First-principles data

Compound, Symmetry, Functional, Result
Ni-Pt compound Ni3Pt2, "Pm, no. 6", DFT (r2SCAN), energy above hull (E_hull) 35 meV atom⁻¹; E_coh 5.14 eV/atom; electronic DOS g(EF) 0.70 per eV per atom; band-structure Sommerfeld coefficient γ_band 8.25 mJ/(mol K²); mass per unit volume 14.71 g/cm3; energy of formation including the spin-orbit interaction -0.072 eV/atom
Y-Fe-Ni compound Y2FeNi, "Amm2, no. 38", DFT (r2SCAN), energy above hull (E_hull) 85 meV atom⁻¹; E_coh 4.50 eV/atom; electronic DOS g(EF) 0.62 per eV per atom; band-structure Sommerfeld coefficient γ_band 5.84 mJ/(mol K²); mass per unit volume 5.69 g/cm3
calcium lanthanum sulfide (CaLa3S4), "Cmmm, no. 65", DFT (r2SCAN), energy above hull (E_hull) 35 meV atom⁻¹; E_coh 5.62 eV/atom; electronic DOS g(EF) 0.44 per eV per atom; band-structure Sommerfeld coefficient γ_band 8.40 mJ/(mol K²); mass per unit volume 4.87 g/cm3
Zr5O2N, "C2/c, no. 15", DFT (r2SCAN), energy above hull (E_hull) 51 meV atom⁻¹; E_coh 6.80 eV/atom; electronic DOS g(EF) 0.43 per eV per atom; band-structure Sommerfeld coefficient γ_band 8.00 mJ/(mol K²); mass per unit volume 6.94 g/cm3
lanthanum germanide (La2Ge3), "Immm, no. 71", DFT (r2SCAN), energy above hull (E_hull) 65 meV atom⁻¹; E_coh 4.71 eV/atom; electronic DOS g(EF) 0.32 per eV per atom; band-structure Sommerfeld coefficient γ_band 3.75 mJ/(mol K²); mass per unit volume 6.54 g/cm3
Fe2Ni7, P-62m, DFT (r2SCAN), energy above hull (E_hull) 110 meV atom⁻¹; E_coh 4.66 eV/atom; electronic DOS g(EF) 0.80 per eV per atom; band-structure Sommerfeld coefficient γ_band 16.83 mJ/(mol K²); mass per unit volume 8.88 g/cm3
Y4ScPd5, P4/mmm, DFT (r2SCAN), energy above hull (E_hull) 35 meV atom⁻¹; E_coh 4.98 eV/atom; electronic DOS g(EF) 0.60 per eV per atom; band-structure Sommerfeld coefficient γ_band 14.0 mJ/(mol K²); mass per unit volume 7.48 g/cm3
Tl4Sc3PaTe8, R-3m, r²SCAN+rVV10, energy above hull (E_hull) 27 meV atom⁻¹; E_coh 4.04 eV/atom; electronic DOS g(EF) 0.22 per eV per atom; band-structure Sommerfeld coefficient γ_band 8.5 mJ/(mol K²); mass per unit volume 7.13 g/cm3; energy of formation including the spin-orbit interaction -0.942 eV/atom
Sr-La-Mg-Pt compound SrLaMg4Pt2, "Amm2, no. 38", DFT (r2SCAN), energy above hull (E_hull) 11 meV atom⁻¹; E_coh 3.68 eV/atom; electronic DOS g(EF) 0.58 per eV per atom; band-structure Sommerfeld coefficient γ_band 10.88 mJ/(mol K²); mass per unit volume 6.19 g/cm3; energy of formation including the spin-orbit interaction -0.669 eV/atom
Ni-Rh compound NiRh8, "I4/mmm, no. 139", DFT (r2SCAN), energy above hull (E_hull) 32 meV atom⁻¹; E_coh 5.32 eV/atom; electronic DOS g(EF) 1.36 per eV per atom; band-structure Sommerfeld coefficient γ_band 28.80 mJ/(mol K²); mass per unit volume 12.13 g/cm3
iron rhodium gallium silicide (Fe4Rh2GaSi), "P-4m2, no. 115", DFT (r2SCAN), energy above hull (E_hull) 66 meV atom⁻¹; E_coh 4.98 eV/atom; electronic DOS g(EF) 0.60 per eV per atom; band-structure Sommerfeld coefficient γ_band 11.36 mJ/(mol K²); mass per unit volume 8.84 g/cm3
tantalum zinc nitride (Ta3Zn2N), "P4132, no. 213", DFT (r2SCAN), energy above hull (E_hull) 14 meV atom⁻¹; E_coh 5.88 eV/atom; electronic DOS g(EF) 0.16 per eV per atom; band-structure Sommerfeld coefficient γ_band 2.28 mJ/(mol K²); mass per unit volume 13.61 g/cm3; energy of formation including the spin-orbit interaction -0.617 eV/atom
cobalt rhodium silicide (Co2RhSi2), "P4/mbm, no. 127", DFT (r2SCAN), energy above hull (E_hull) 129 meV atom⁻¹; E_coh 5.26 eV/atom; electronic DOS g(EF) 0.64 per eV per atom; band-structure Sommerfeld coefficient γ_band 7.50 mJ/(mol K²); mass per unit volume 8.11 g/cm3
Mn4P3, C2/m, DFT (r2SCAN), energy above hull (E_hull) 2 meV atom⁻¹; E_coh 3.85 eV/atom; electronic DOS g(EF) 0.42 per eV per atom; band-structure Sommerfeld coefficient γ_band 7.00 mJ/(mol K²); mass per unit volume 5.46 g/cm3
NbVC2, R-3m, DFT (r2SCAN), energy above hull (E_hull) 85 meV atom⁻¹; E_coh 7.12 eV/atom; electronic DOS g(EF) 0.39 per eV per atom; band-structure Sommerfeld coefficient γ_band 3.72 mJ/(mol K²); mass per unit volume 6.88 g/cm3
La-Ni compound La5Ni4, "C2/m, no. 12", DFT (r2SCAN), energy above hull (E_hull) 16 meV atom⁻¹; E_coh 4.48 eV/atom; electronic DOS g(EF) 0.95 per eV per atom; band-structure Sommerfeld coefficient γ_band 20.07 mJ/(mol K²); mass per unit volume 6.95 g/cm3
Sr-In-Ga-Al compound Sr2In4Ga3Al, "P-4m2, no. 115", DFT (r2SCAN), energy above hull (E_hull) 46 meV atom⁻¹; E_coh 2.92 eV/atom; electronic DOS g(EF) 0.19 per eV per atom; band-structure Sommerfeld coefficient γ_band 4.5 mJ/(mol K²); mass per unit volume 5.77 g/cm3
LaTcNiSi2, I-4m2, DFT (r2SCAN), energy above hull (E_hull) 0.0 meV atom⁻¹; E_coh 5.57 eV/atom; electronic DOS g(EF) 0.69 per eV per atom; band-structure Sommerfeld coefficient γ_band 8.15 mJ/(mol K²); mass per unit volume 6.73 g/cm3
Ag-Zn-Ga compound Ag3Zn6Ga2, "C2/m, no. 12", DFT (r2SCAN), energy above hull (E_hull) 97 meV atom⁻¹; E_coh 2.04 eV/atom; electronic DOS g(EF) 0.27 per eV per atom; band-structure Sommerfeld coefficient γ_band 7.0 mJ/(mol K²); mass per unit volume 7.90 g/cm3
ZrTiPt, Imma, DFT (r2SCAN), energy above hull (E_hull) 30 meV atom⁻¹; E_coh 6.19 eV/atom; electronic DOS g(EF) 0.68 per eV per atom; band-structure Sommerfeld coefficient γ_band 4.80 mJ/(mol K²); mass per unit volume 10.35 g/cm3; energy of formation including the spin-orbit interaction -0.843 eV/atom
cesium uranium selenide (CsUSe2), "R-3m, no. 166", r²SCAN+rVV10, energy above hull (E_hull) 0.0 meV atom⁻¹; E_coh 4.67 eV/atom; electronic DOS g(EF) 0.10 per eV per atom; band-structure Sommerfeld coefficient γ_band 0.96 mJ/(mol K²); mass per unit volume 6.53 g/cm3; energy of formation including the spin-orbit interaction -1.597 eV/atom
lanthanum yttrium telluride (La5Y3Te8), "R-3m, no. 166", r²SCAN+rVV10, energy above hull (E_hull) 14 meV atom⁻¹; E_coh 5.12 eV/atom; electronic DOS g(EF) 0.63 per eV per atom; band-structure Sommerfeld coefficient γ_band 23.7 mJ/(mol K²); mass per unit volume 6.45 g/cm3; energy of formation including the spin-orbit interaction -1.721 eV/atom
Mn-Ag-Au compound MnAg5Au6, "Immm, no. 71", DFT (r2SCAN), energy above hull (E_hull) 16 meV atom⁻¹; E_coh 3.29 eV/atom; electronic DOS g(EF) 0.30 per eV per atom; band-structure Sommerfeld coefficient γ_band 8.4 mJ/(mol K²); mass per unit volume 14.26 g/cm3; energy of formation including the spin-orbit interaction -0.116 eV/atom
Mn-Pt-Zn compound Mn2Pt4Zn3, "C2/m, no. 12", DFT (r2SCAN), energy above hull (E_hull) 50 meV atom⁻¹; E_coh 4.33 eV/atom; electronic DOS g(EF) 0.28 per eV per atom; band-structure Sommerfeld coefficient γ_band 6.03 mJ/(mol K²); mass per unit volume 13.87 g/cm3; energy of formation including the spin-orbit interaction -0.577 eV/atom